Crystal; Space group; Case; Method; Remark; Result
monoclinic MnAl4 (001) surface; Cm, #8; Mn termination above 2 Al and, on the other side, 2 Al termination above Al, 2 Al and 2 Mn; r²SCAN; -; "mean surface energy 1.30 J/m²; mean tensile surface stress averaged over directions 1.1 N/m"
amorphous Al0.6Zr0.4O1.03N0.44 on GaN; -; -; r2SCAN with hybrid band edges; a learned potential made the glass; hole barrier 0.345 eV
orthorhombic Mn2Pd5Ge; Pbam, #55; -; r²SCAN; -; "field gradient Vzz (Mn) 0.96 ×10²¹ V/m²; field gradient's asymmetry (Mn) 0.97; quadrupole coupling size (Mn) 7.64 MHz; highest NQR line (Mn) 2.03 MHz; field gradient Vzz (Ge) 5.51 ×10²¹ V/m²; field gradient's asymmetry (Ge) 0.09"
cubic TiNiAuAl; F-43m, #216; -; HSE; -; calculated band gap 0.0 eV